First-principles data

We ran r²SCAN on Cd₂CuInS₄ (No. 121) and found that its shear modulus G is 21.2 GPa, its Young's modulus is 57.5 GPa, its negative ratio of transverse to axial strain is 0.36, its mass per unit volume is 4.75 g cm⁻³, its bulk modulus is 66.1 GPa and its universal anisotropy is 1.2.

We ran r²SCAN on Ge₄O₉Sr (No. 150) and found that its shear modulus G is 44 GPa and its Young's modulus is 114 GPa.

When Fe₄MgMo (No. 216) is calculated with r²SCAN, the shear modulus G is 89.7 GPa, the Young's modulus is 221 GPa, the negative ratio of transverse to axial strain is 0.23, the mass per unit volume is 7.17 g cm⁻³, the bulk modulus is 138 GPa and the universal anisotropy is 0.19.

We ran r²SCAN on AuGaNb (No. 11) and found that its shear modulus G is 53.9 GPa, its Young's modulus is 144 GPa, its negative ratio of transverse to axial strain is 0.34, its mass per unit volume is 11.8 g cm⁻³, its bulk modulus is 147 GPa and its universal anisotropy is 0.38.

When Ta2Pd3 (I4/mmm) is calculated with r²SCAN, the shear modulus G is 72.8 GPa, the Young's modulus is 195 GPa, the negative ratio of transverse to axial strain is 0.34, the mass per unit volume is 14.3 g cm⁻³, the bulk modulus is 206 GPa and the universal anisotropy is 1.5.

We ran r²SCAN on AgPdS₄V₂ (No. 164) and found that its shear modulus G is 42.1 GPa, its Young's modulus is 108 GPa, its negative ratio of transverse to axial strain is 0.28, its mass per unit volume is 5.54 g cm⁻³, its bulk modulus is 66.7 GPa and its universal anisotropy is 3.3.

We ran r²SCAN on Ba₄In₆O₁₃ (No. 45) and found that its shear modulus G is 50.5 GPa, its Young's modulus is 132 GPa, its negative ratio of transverse to axial strain is 0.31, its mass per unit volume is 6.61 g cm⁻³, its bulk modulus is 114 GPa and its universal anisotropy is 0.13.

When InO₄W (No. 2) is calculated with r²SCAN, the shear modulus G is 17 GPa and the Young's modulus is 43 GPa.

We ran r²SCAN on Fe2CuAl2 (R-3m) and found that its shear modulus G is 60.9 GPa, its Young's modulus is 160 GPa, its negative ratio of transverse to axial strain is 0.31, its mass per unit volume is 6.08 g cm⁻³, its bulk modulus is 144 GPa and its universal anisotropy is 5.8.

We ran r²SCAN on Ir₂MgO₆ (No. 136) and found that its shear modulus G is 99.0 GPa, its Young's modulus is 259 GPa, its negative ratio of transverse to axial strain is 0.31, its mass per unit volume is 8.84 g cm⁻³, its bulk modulus is 224 GPa and its universal anisotropy is 2.1.

When CaMnCoGe2 (I-4m2) is calculated with r²SCAN, the shear modulus G is 54.6 GPa, the Young's modulus is 132 GPa, the negative ratio of transverse to axial strain is 0.21, the mass per unit volume is 5.74 g cm⁻³, the bulk modulus is 74.4 GPa and the universal anisotropy is 0.13.

When AsCa₂NZn (No. 11) is calculated with r²SCAN, the shear modulus G is 41.6 GPa, the Young's modulus is 103 GPa, the negative ratio of transverse to axial strain is 0.24, the mass per unit volume is 3.98 g cm⁻³, the bulk modulus is 63.4 GPa and the universal anisotropy is 0.38.

When B₄La₂Ni₅ (No. 12) is calculated with r²SCAN, the shear modulus G is 69.0 GPa, the Young's modulus is 179 GPa, the negative ratio of transverse to axial strain is 0.30, the mass per unit volume is 7.34 g cm⁻³, the bulk modulus is 146 GPa and the universal anisotropy is 0.68.

We ran r²SCAN on O₁₉Ta₇Y (No. 188) and found that its shear modulus G is 57 GPa and its Young's modulus is 156 GPa.

When MnO₉S₃ (No. 9) is calculated with r2SCAN+U, the shear modulus G is 8.2 GPa, the Young's modulus is 21.3 GPa, the negative ratio of transverse to axial strain is 0.30, the mass per unit volume is 2.57 g cm⁻³, the bulk modulus is 13.3 GPa and the universal anisotropy is 4.7.

When B₃ClO₉Sr₅ (No. 20) is calculated with r²SCAN, the shear modulus G is 30.3 GPa, the Young's modulus is 80.7 GPa, the negative ratio of transverse to axial strain is 0.33, the mass per unit volume is 4.09 g cm⁻³, the bulk modulus is 78.5 GPa and the universal anisotropy is 0.57.

We ran r²SCAN on AlLi₂Pt (No. 216) and found that its shear modulus G is 41 GPa and its Young's modulus is 106 GPa.

We ran r²SCAN on BeSiP2 (I-42d) and found that its shear modulus G is 76.4 GPa, its Young's modulus is 183 GPa, its negative ratio of transverse to axial strain is 0.20, its mass per unit volume is 2.46 g cm⁻³, its bulk modulus is 99.8 GPa and its universal anisotropy is 0.27.

When Al₃CuGe₂Y₃ (No. 189) is calculated with r²SCAN, the shear modulus G is 56.4 GPa, the Young's modulus is 140 GPa, the negative ratio of transverse to axial strain is 0.24, the mass per unit volume is 5.23 g cm⁻³, the bulk modulus is 88.5 GPa and the universal anisotropy is 0.62.

When Ag₄Au₅Cu (No. 123) is calculated with r²SCAN, the shear modulus G is 29.0 GPa, the Young's modulus is 81.0 GPa, the negative ratio of transverse to axial strain is 0.40, the mass per unit volume is 14.6 g cm⁻³, the bulk modulus is 132 GPa and the universal anisotropy is 0.84.

When Hf₂Sb₃Sn (No. 115) is calculated with r²SCAN, the shear modulus G is 45.3 GPa, the Young's modulus is 117 GPa, the negative ratio of transverse to axial strain is 0.29, the mass per unit volume is 9.77 g cm⁻³, the bulk modulus is 93.6 GPa and the universal anisotropy is 1.3.

We ran r²SCAN on La₄Sn₃ (No. 220) and found that its shear modulus G is 28.5 GPa, its Young's modulus is 71.4 GPa, its negative ratio of transverse to axial strain is 0.25, its mass per unit volume is 6.34 g cm⁻³, its bulk modulus is 48.4 GPa and its universal anisotropy is 0.26.

When GaLa₂Ni₄P₃ (No. 115) is calculated with r²SCAN, the shear modulus G is 71.3 GPa, the Young's modulus is 182 GPa, the negative ratio of transverse to axial strain is 0.28, the mass per unit volume is 7.16 g cm⁻³, the bulk modulus is 135 GPa and the universal anisotropy is 0.40.

When Ga₄IrLa₂Pd₃ (No. 115) is calculated with r²SCAN, the shear modulus G is 27.7 GPa, the Young's modulus is 76.9 GPa, the negative ratio of transverse to axial strain is 0.39, the mass per unit volume is 9.17 g cm⁻³, the bulk modulus is 115 GPa and the universal anisotropy is 0.82.

When Al₆W (No. 63) is calculated with r²SCAN, the shear modulus G is 55.8 GPa, the Young's modulus is 142 GPa, the negative ratio of transverse to axial strain is 0.28, the mass per unit volume is 4.90 g cm⁻³, the bulk modulus is 105 GPa and the universal anisotropy is 0.38.

We ran r²SCAN on BaF₁₁Sn₂ (No. 65) and found that its shear modulus G is 19.1 GPa, its Young's modulus is 49.9 GPa, its negative ratio of transverse to axial strain is 0.30, its mass per unit volume is 3.66 g cm⁻³, its bulk modulus is 40.5 GPa and its universal anisotropy is 0.99.

When C15 Ir₂Nd is calculated with r²SCAN, the shear modulus G is 81 GPa and the Young's modulus is 215 GPa.

We ran r²SCAN on GaMnPd₅ (No. 123) and found that its shear modulus G is 46.0 GPa, its Young's modulus is 125 GPa, its negative ratio of transverse to axial strain is 0.36, its mass per unit volume is 10 g cm⁻³, its bulk modulus is 150 GPa and its universal anisotropy is 1.8.

When Al₆Ni₅O₁₄ (No. 12) is calculated with r²SCAN, the shear modulus G is 109 GPa and the Young's modulus is 276 GPa.

We ran r²SCAN on AlCa₃ (No. 62) and found that its shear modulus G is 14.4 GPa, its Young's modulus is 36.3 GPa, its negative ratio of transverse to axial strain is 0.26, its mass per unit volume is 1.75 g cm⁻³, its bulk modulus is 23.3 GPa and its universal anisotropy is 1.6. Experiment gives AlCa3 (amorphous) a density of 1.8 g/cm³.

We ran r²SCAN on O₇Sn₃Sr (No. 2) and found that its shear modulus G is 56 GPa and its Young's modulus is 149 GPa.

We ran r²SCAN on Zr4Zn2S (C2/m) and found that its shear modulus G is 48.5 GPa, its Young's modulus is 128 GPa, its negative ratio of transverse to axial strain is 0.32, its mass per unit volume is 6.45 g cm⁻³, its bulk modulus is 115 GPa and its universal anisotropy is 2.1.